formula & symmetry & system & functional & remark & result \\
\hline
chalcopyrite CdSiSb$_{2}$ & - & point defect Va$_{Si}$, in the growth that favours it most & r2SCAN+rVV10 with HSE06 band edges & further charges may be stable & formation energy (charge +1, Fermi level at VBM) 1.64 eV; formation energy (charge 0, Fermi level at VBM) 1.42 eV; formation energy (charge -3, Fermi level at VBM) 2.85 eV; formation energy (charge -4, Fermi level at VBM) 3.86 eV \\
α-quartz silicon dioxide & P3$_{2}$21 & point defect H$_{i}$, in the growth that favours it most & r2SCAN with HSE06 band edges & - & formation energy (charge +1, Fermi level at VBM) -1.95 eV; formation energy (charge 0, Fermi level at VBM) 3.35 eV; formation energy (charge -1, Fermi level at VBM) 8.12 eV \\